Computed values

B2 HfRu [Pm-3m] was studied in r2SCAN meta-GGA, where its plasma energy equals 4.2 eV, its root mean square Fermi speed equals 0.82 ×10⁶ m/s, its coupling weighted logarithmic mean phonon energy equals 19 meV, its coupling weighted root mean square phonon energy equals 21 meV, its lambda times mean square phonon energy equals 47 meV² and its phonon energy below which half of lambda lies equals 22 meV.
Within r2SCAN meta-GGA, NiSnSe4 [Imma, #74] is found to have a states at the Fermi level of 0.20 per eV per atom.
Within r2SCAN meta-GGA, La2GeO4(CO3) [P-1, #2] (T/K = 300) is found to have a lattice thermal conductivity of 2.3 W/(m K), an isotopically pure lattice thermal conductivity of 2.3 W/(m K), a lattice thermal conductivity in 100 nm grains of 1.9 W/(m K), a lattice thermal diffusivity of 1.0 mm²/s, an isochoric heat capacity of 2.21 MJ/(m³ K) and a heat capacity weighted anharmonic linewidth percent of frequency of 2.6.
Within HSE06 hybrid DFT, the (11-1) surface plane of ordered AgIn0.5Ga0.5TeSe [C2, #5] (top layer Ag, then Se, from the bulk band edges) is found to have a surface electron affinity of 4.56 eV.
Within r2SCAN meta-GGA, CaMgSn [P21/m, #11] is found to have a formation energy of -0.65 eV per atom.
antifluorite Mg2Ge [Fm-3m] was studied in r2SCAN with spin–orbit coupling (remark: The undoped crystal's own electrons and holes change the coefficient by 10 μV/K or more up to 10¹⁹ per cm³ at 600 K and up to 10²⁰ at 900 K, and the second set's often at heavier doping and lower temperature too. Those values, of which some even have their sign reversed, hang on the gap, and on giving electrons and holes the same relaxation time. r2SCAN usually makes a gap too narrow. HSE06 gives these bands a gap of 0.44 eV), where its undoped conductivity over relaxation time (300 K) equals 0.0018 ×10¹⁸ per Ω m s, its undoped conductivity over relaxation time (600 K) equals 0.21 ×10¹⁸ per Ω m s and its undoped conductivity over relaxation time (900 K) equals 1.4 ×10¹⁸ per Ω m s.
Within LDA+U, bis(hydrazine)manganese(II) chloride [C2/m, #12] is found to have a largest spin moment on one atom of 4.590 μB.
An O vacancy defect in B-type yttrium oxide (crystallographic site 4i, (x, y, z) = (0.03, 0, 0.66)) was studied in HSE06 hybrid DFT (remark: further charges may be stable), where its transition level above valence band (-1/-2) equals 5.45 eV and its transition level below conduction band (-1/-2) equals 0.16 eV.